* TlMo2TcTe3 in P2_1/m: r2SCAN+rVV10 unit cell volume (Z = 2) 355.7 Å³, volume per atom 25.41 Å³
* Sr2Sn4Te5S in C2/m: r²SCAN unit cell volume 789.2 Å³, number of formula units Z 2
* NaLi3Be2Te2S2 in Cm: optPBE-vdW cell volume V (20 atoms) 395.1 Å³, volume per atom 19.75 Å³
* NpAsSe in P21/m: r²SCAN unit cell volume (6 atoms) 142.0 Å³, volume per atom 23.66 Å³
* B1 LaSb: r2SCAN+rVV10 unit-cell volume 279.1 Å³, number of formula units Z 4, volume per atom 34.89 Å³
* SrAg2SnSe4 in I222: HSEsol unit cell volume 420.2 Å³, number of formula units Z 2, volume per atom 26.26 Å³
* YSc6AlN8 in Pm: SevenNet-l3i5 (machine-learned potential) unit-cell volume (16 atoms) 186.5 Å³
* NaDySSe in R3m: SevenNet-0 (machine-learned potential) volume of the unit cell (hexagonal axes, Z = 3) 293.8 Å³, volume per atom 24.48 Å³